Simulation summary

crystal	space group	method	result
Zn4AuNi	C2/m	r²SCAN	Ni 3d PDOS at E_F (states/eV/Ni atom) 0.56; Au 5d PDOS at E_F (states/eV/Au atom) 0.066; Zn 3d PDOS at E_F (states/eV/Zn atom) 0.007
Sc5InGa3	P63/mcm	r²SCAN	Sc 3d PDOS at E_F (states/eV/Sc atom) 1.01; In 5s PDOS at E_F (states/eV/In atom) 0.053; In 5p PDOS at E_F (states/eV/In atom) 0.15; Ga 4s PDOS at E_F (states/eV/Ga atom) 0.014; Ga 4p PDOS at E_F (states/eV/Ga atom) 0.26
Ga2PtPdCa	I-4m2	r²SCAN	Ca 3d PDOS at E_F (states/eV/Ca atom) 0.34; Pd 4d PDOS at E_F (states/eV/Pd atom) 0.36; Pt 5d PDOS at E_F (states/eV/Pt atom) 0.37; Ga 4s PDOS at E_F (states/eV/Ga atom) 0.049; Ga 4p PDOS at E_F (states/eV/Ga atom) 0.47
Au2MnBr6	C2/c	r2SCAN+U+rVV10	Mn 3d PDOS at E_F (states/eV/Mn atom) 0.24; Au 5d PDOS at E_F (states/eV/Au atom) 0.63; Br 4p PDOS at E_F (states/eV/Br atom) 0.48
AlGa17Zn11	Cm	r²SCAN	Zn 3d PDOS at E_F (states/eV/Zn atom) 0.012; Ga 4s PDOS at E_F (states/eV/Ga atom) 0.10; Ga 4p PDOS at E_F (states/eV/Ga atom) 0.29; Al 3p PDOS at E_F (states/eV/Al atom) 0.20
Zn2Ni5	Cccm	r²SCAN	Ni 3d PDOS at E_F (states/eV/Ni atom) 1.05; Zn 3d PDOS at E_F (states/eV/Zn atom) 0.016
Ni6Y3Si2	Im-3m	r²SCAN	Y 4d PDOS at E_F (states/eV/Y atom) 0.20; Ni 3d PDOS at E_F (states/eV/Ni atom) 0.27; Si 3p PDOS at E_F (states/eV/Si atom) 0.27
Ce2CmN3	Immm	r²SCAN	Ce 5d PDOS at E_F (states/eV/Ce atom) 0.18; Ce 4f PDOS at E_F (states/eV/Ce atom) 1.48; Cm 6d partial density of states at the Fermi level per eV per Cm atom 0.20; Cm 5f partial density of states at the Fermi level per eV per Cm atom 0.067; N 2p PDOS at E_F (states/eV/N atom) 0.030
Ag5Sr6	Immm	r²SCAN	Sr 4d PDOS at E_F (states/eV/Sr atom) 1.06; Ag 4d PDOS at E_F (states/eV/Ag atom) 0.032
Fe3TaHf2	P4/mmm	r²SCAN	Hf 5d PDOS at E_F (states/eV/Hf atom) 0.32; Ta 5d PDOS at E_F (states/eV/Ta atom) 0.53; Fe 3d PDOS at E_F (states/eV/Fe atom) 0.39
OsAg3Br9	Cc	r2SCAN+rVV10	Ag 4d PDOS at E_F (states/eV/Ag atom) 0.37; Os 5d PDOS at E_F (states/eV/Os atom) 0.56; Br 4p PDOS at E_F (states/eV/Br atom) 0.35
NiYb	Pnma	r²SCAN	Yb 5d PDOS at E_F (states/eV/Yb atom) 0.31; Yb 4f PDOS at E_F (states/eV/Yb atom) 3.26; Ni 3d PDOS at E_F (states/eV/Ni atom) 0.42